{"compound": "manganese aluminum (MnAl)", "space_group": "Pm-3m", "method": "WC", "remark": "another spin order may be lower", "total magnetic moment [μB/formula unit]": 1.83}
{"compound": "Cd2PI", "space_group": "P-42c", "method": "DFT (r2SCAN)", "magnetic moment [μB per formula unit]": 0.00}
{"compound": "Mn2Ni3Mg8O13", "space_group": "P1", "method": "DFT (r2SCAN)", "total magnetic moment [μB per formula unit]": 2.00}
{"compound": "KSbBr2F4", "space_group": "P4_2/m", "method": "DFT (r2SCAN)", "magnetic moment per formula unit [μB]": 0.00}
{"compound": "RuFeP3", "space_group": "Pmn2_1", "method": "r²SCAN+rVV10", "net magnetic moment per formula unit [μB]": 0.00}
{"compound": "CoBaSO", "space_group": "P2_1/m", "method": "OFR2", "net magnetic moment [μB/formula unit]": 0.00}
{"compound": "MgAg2GeS4", "space_group": "I-4", "method": "DFT (r2SCAN)", "magnetic moment [μB per formula unit]": 0.00}
{"compound": "TbSBr", "space_group": "P4/nmm", "method": "WC", "remark": "another spin order may be lower", "total magnetic moment per formula unit [μB]": 5.99}